{"formula": "LiMg3Rh2(11-20) slab", "sg": "P-3m1, #164", "xc": "r²SCAN", "E_surf [J/m2]": 1.29}
{"formula": "Ba5Mg(100) slab", "sg": "C2/m, #12", "case": "20.5 Å thin film", "xc": "r2SCAN+D3(BJ)", "E_surf [J/m2]": 0.37}